Computed values

Formula, Space group, System, Functional, Result
monoclinic C17H13NO4, No. 4, -, r2SCAN+rVV10 shifted to the HSE06 gap, "n (E ∥ b, λ = 589 nm) 1.71; n(589 nm) nearly ⊥ bc 1.93; n at 589 nm along the indicatrix axis 4° from the crystallographic c axis 2.22"
rhombohedral Ba4Nb2WO12, No. 160, -, r2SCANh, calculated min. direct gap 4.06 eV; calculated band gap with SOC 4.01 eV; ρ_calc 6.83 g/cm3; formation energy ΔE_cp relative to the most competing phases -1 meV atom⁻¹
orthorhombic La2Al2Ge, No. 63, -, r²SCAN, DOS at the Fermi level 0.40 per eV per atom
monoclinic manganese gallate, No. 12, -, r2SCAN+U shifted to the HSE06 gap, "refractive index at 589 nm in a direction 57° from the a axis 1.94; n at 589 nm along the indicatrix axis 32° from the crystallographic c axis 1.95; n (E ∥ b, λ = 589 nm) 1.97"
tetragonal Cs2CdCl3I, No. 107, -, r²SCAN, ε(0) 7.8
SrGaSbO, P63mc, -, HSE06+SOC, intrinsic S at 900 K -53 uV/K
3R-copper aluminum oxide, -, "magnesium on the copper site, growth conditions giving the lowest defect formation energy", r2SCAN with HSE06 band edges, formation energy with the Fermi level at midgap 3.04 eV
Ta2CrCo, I4/mmm, -, optB86b-vdW, total magnetic moment per atom 0.26 μB/atom
Ba3Sr3O2S4, Cm, -, GW (G0W0 from r2SCAN), calculated E_gap 3.79 eV
tetragonal Sr2MnRh4Ge3, No. 115, -, r²SCAN, bulk modulus K 115 GPa
orthorhombic Ba5Sn2P6, No. 55, -, r2SCAN+rVV10, bulk modulus divided by modulus of rigidity 1.77; longitudinal elastic wave velocity (v_l) 4.01 km/s; transverse wave speed c_T 2.28 km/s; Debye sound velocity v_D 2.53 km/s; Debye temperature θ_D 242 K; minimum lattice thermal conductivity 0.49 W/(m K)
orthorhombic IrCuZn2, No. 65, -, r²SCAN, ⟨q_Bader⟩(Ir) -0.88 e; ⟨q_Bader⟩(Cu) 0.02 e; ⟨q_Bader⟩(Zn) 0.43 e